Computed values

- CMo3NTa (space group No. 8): r2SCAN+SOC average DOS within approximately ±0.2 eV of the Fermi level 0.516 states/eV per atom
- FeNi3Pt4 (space group No. 123): PET-OMat-S (machine-learned potential) heat of formation -0.14 eV/atom
- BiSc3Te2 (space group No. 139): r²SCAN electron–phonon mass-enhancement parameter λ 0.56, share of the total EPC constant due to the three lowest-frequency phonon branches 28 %, superconducting transition temperature 1.5 K, anisotropic Tc 4.1 K, McMillan Tc 1.7 K, superconducting transition temperature from the Allen–Dynes formula 1.8 K
- CoNi3Pd (space group No. 44), -1.2% uniaxial strain along [001]: PBEsol+DMFT largest persistent d-electron local moment in the paramagnet 1.509 μ_B, maximum equal-time d-shell moment 1.843 μ_B, quasiparticle mass enhancement factor m*/mb 3.130
- ReS8WZr2 (space group No. 25), +3% shear strain between [100] and [001]: HSE06 average DOS within approximately ±0.4 eV of the Fermi level 0.188 states/eV per atom
- RhTi2Zn (space group No. 123): r²SCAN wavelength at the reflectance minimum 420 nm, dip reflectance 41 %
- Li2NiO4Pb (space group No. 74): r2SCAN+U heat of formation -1.53 eV/atom
- Cmcm CsCuO(110) on P63/mmc MoSe2(0001): r2SCAN+rVV10 work per unit area to separate the interface into two free surfaces 0.279 J/m^2, d_min (film–substrate) 3.67 Å, interfacial dipole -2.28 eV
- TiNbS4 (space group P2/m): r2SCAN+rVV10 elastic stiffness constant C46 -0.3 GPa
- LaYSbAs (space group R3m): r2SCAN+rVV10 shear modulus 41.7 GPa, Young modulus 104 GPa, Poisson ratio 0.25, mass per unit volume 5.99 g/cc, bulk modulus of elasticity 68.4 GPa, universal anisotropy index A^U 0.99
- Ca2Au6Zn3 (space group R-3c): r²SCAN heat of formation -0.57 eV/atom
- Rb2Se4Si (space group No. 12): r2SCAN+rVV10 4p-projected electron count per Rb site in the occupied bands 6.0, Rb 4p-band center vs. VBM (occupied states) -10.39 eV, 3p-projected electron count per Si site in the occupied bands 2.3, 4p-projected electron count per Se site in the occupied bands 4.6, Se 4p-band center vs. VBM (occupied states) -1.94 eV
- AgLa6Mg2 (space group No. 12): r²SCAN V/N 32.6 A^3/atom
- Ag2Pb5Cl12 (space group C2/m): r2SCAN+rVV10 Cl 3p-band center vs. VBM (occupied states) -2.98 eV
- OSr3Te2 (space group No. 62): r²SCAN shear modulus 23 GPa, Young modulus 57 GPa
- AcCoPaO5 (space group C2/c): r2SCAN+U energy above hull (E_hull) 124 meV per atom, mass per unit volume 7.74 g/cc, E_form (SOC) -3.228 eV/atom
- GePt (space group No. 12): r²SCAN ε″ (interband, 3 eV) 14, ε″ (interband, 5 eV) 10
- Br4Cl2Ge3 (space group No. 164), +3.6% biaxial strain in the (0001) plane: r2SCAN+rVV10 computed lowest direct band-gap energy E_dir 2.555 eV
- CuIr2O6 (space group No. 136): r2SCAN+U absolute local spin moment on Cu including SOC 0.74 μ_B
- O7Y2Zr2 pyrochlore: r²SCAN energy above hull (E_hull) 55 meV per atom, cohesive energy 7.37 eV/atom, mass per unit volume 5.43 g/cc
- LiMn2(PO4)2·2H2O (space group No. 1): r2SCAN+U hole mass 16° off the c-axis 22 m_e, mh* at 13° from [1−10] 44 m_e
- SSe7Ta2Ti2 (space group No. 156): r2SCAN+D3(BJ) mass per unit volume 6.697 g/cc, average distance from each atom to its closest neighbor 2.546 Å, unit-cell parameter a 3.493 Å, unit-cell parameter c 24.46 Å, average distance from the Ti site to its 6 nearest neighbors 2.537 Å
- 2H-AsIn, -3% biaxial strain in the (0001) plane: PBEsol total energy per atom referenced to zero strain 19.66 meV per atom, mean in-plane stress σ∥ (positive = tensile) -3.847 GPa
- AuBaSeTe2Y (space group No. 63): r2SCAN + SOC (remark: The undoped crystal's own electrons and holes change the coefficient by 10 μV/K or more up to 10¹⁸ per cm³ at 900 K, and the second set's often at heavier doping and lower temperature too. Those values hang on the gap, and on giving electrons and holes the same relaxation time. r2SCAN usually makes a gap too narrow. HSE06 gives these bands a gap of 1.18 eV) S (undoped, τ ∝ 1/DOS, 600 K) 434 μV/K, S (undoped, τ ∝ 1/DOS, 900 K) 247 μV/K